First-principles data

Q: What does r2SCAN give for Mg2Co12As7 (space group P-6)?
A: The mean Bader charge (Mg) is 1.68 e, the mean Bader charge (Co) is 0.08 e and the mean Bader charge (As) is -0.62 e.

Q: What does r2SCAN+U+rVV10 give for Cr₂RbCs₂Cl₇ (space group No. 139)?
A: The mean Bader charge (Cs) is 0.86 e, the mean Bader charge (Rb) is 0.88 e, the mean Bader charge (Cr) is 1.38 e and the mean Bader charge (Cl) is -0.77 e.

Q: What does r2SCAN give for Sc₃TeSe (space group No. 11)?
A: The mean Bader charge (Sc) is 1.10 e, the mean Bader charge (Te) is -1.62 e and the mean Bader charge (Se) is -1.69 e.

Task: estimate the r2SCAN+U result for Mn₆O₅F₇ (space group No. 38).
Answer: mean Bader charge (Mn) 1.88 e, mean Bader charge (O) -1.16 e and mean Bader charge (F) -0.78 e

Q: What does r2SCAN+rVV10 give for NbSe₂IBr (space group No. 2)?
A: The mean Bader charge (Nb) is 1.57 e, the mean Bader charge (Se) is -0.28 e, the mean Bader charge (I) is -0.43 e and the mean Bader charge (Br) is -0.58 e.

Q: What does r2SCAN give for Au₂Pd₅Mg (space group No. 139)?
A: The mean Bader charge (Mg) is 1.64 e, the mean Bader charge (Pd) is -0.16 e and the mean Bader charge (Au) is -0.42 e.

Task: estimate the r2SCAN result for Ca2YTaN4 (space group P2/m).
Answer: mean Bader charge (Ca) 1.43 e, mean Bader charge (Y) 1.96 e, mean Bader charge (Ta) 2.53 e and mean Bader charge (N) -1.84 e

Q: What does r2SCAN give for ReNaRb₂O₄ (space group No. 82)?
A: The mean Bader charge (Rb) is 0.84 e, the mean Bader charge (Na) is 0.89 e, the mean Bader charge (Re) is 2.16 e and the mean Bader charge (O) is -1.18 e.

Q: What does r2SCAN give for LaClF₂ (space group No. 63)?
A: The mean Bader charge (La) is 2.33 e, the mean Bader charge (Cl) is -0.74 e and the mean Bader charge (F) is -0.80 e.

Q: What does r2SCAN+rVV10 give for Bi₂Au₄Ba₃ (space group No. 12)?
A: The mean Bader charge (Ba) is 1.36 e, the mean Bader charge (Au) is -0.74 e and the mean Bader charge (Bi) is -0.56 e.

Q: What does r2SCAN+rVV10 give for Cs3Sb2 (space group C2/c)?
A: The mean Bader charge (Cs) is 0.68 e and the mean Bader charge (Sb) is -1.02 e.

Q: What does r2SCAN give for Ag₅MgSc₆ (space group No. 71)?
A: The mean Bader charge (Sc) is 1.47 e, the mean Bader charge (Mg) is 0.92 e and the mean Bader charge (Ag) is -1.95 e.

Task: estimate the r2SCAN result for Au₄Ag₂Mg₂Ba₃ (space group No. 164).
Answer: mean Bader charge (Ba) 1.31 e, mean Bader charge (Mg) 1.36 e, mean Bader charge (Ag) -0.39 e and mean Bader charge (Au) -1.47 e

Q: What does r2SCAN give for Ga₅Ti₂Zr (space group No. 139)?
A: The mean Bader charge (Zr) is 1.28 e, the mean Bader charge (Ti) is 0.93 e and the mean Bader charge (Ga) is -0.63 e.

Q: What does r2SCAN give for ScCu₃O₆ (space group No. 65)?
A: The mean Bader charge (Cu) is 1.39 e, the mean Bader charge (Sc) is 2.13 e and the mean Bader charge (O) is -1.05 e.

Q: What does r2SCAN+U give for CoCuF₄ (space group No. 140)?
A: The mean Bader charge (Cu) is 1.41 e, the mean Bader charge (Co) is 1.59 e and the mean Bader charge (F) is -0.75 e.

Q: What does r2SCAN+rVV10 give for LaCa₄Se₅ (space group No. 139)?
A: The mean Bader charge (Ca) is 1.49 e, the mean Bader charge (La) is 1.60 e and the mean Bader charge (Se) is -1.51 e.

Q: What does r2SCAN+rVV10 give for In₃SbTe₂ (space group No. 164)?
A: The mean Bader charge (In) is 0.64 e, the mean Bader charge (Sb) is -0.56 e and the mean Bader charge (Te) is -0.67 e.

Task: estimate the r2SCAN result for CaZn2Si2 (space group I4/mmm).
Answer: mean Bader charge (Ca) 1.41 e, mean Bader charge (Zn) 0.04 e and mean Bader charge (Si) -0.74 e

Q: What does r2SCAN give for Gd₂Te₄SO₁₄ (space group No. 2)?
A: The mean Bader charge (Gd) is 2.28 e, the mean Bader charge (Te) is 2.43 e, the mean Bader charge (S) is 4.08 e and the mean Bader charge (O) is -1.31 e.

Task: estimate the r2SCAN result for InZn₃Au₄Ca₂ (space group No. 115).
Answer: mean Bader charge (Ca) 1.48 e, mean Bader charge (Au) -1.02 e, mean Bader charge (Zn) 0.24 e and mean Bader charge (In) 0.41 e

Q: What does r2SCAN give for Y2ScRh3 (space group Cmmm)?
A: The mean Bader charge (Y) is 1.60 e, the mean Bader charge (Sc) is 1.59 e and the mean Bader charge (Rh) is -1.59 e.

Task: estimate the r2SCAN result for BiPt₄P (space group No. 12).
Answer: mean Bader charge (Pt) -0.34 e, mean Bader charge (Bi) 0.96 e and mean Bader charge (P) 0.41 e

Q: What does r2SCAN give for LuNiZn4 (space group P-6m2)?
A: The mean Bader charge (Lu) is 1.62 e, the mean Bader charge (Ni) is -0.66 e and the mean Bader charge (Zn) is -0.24 e.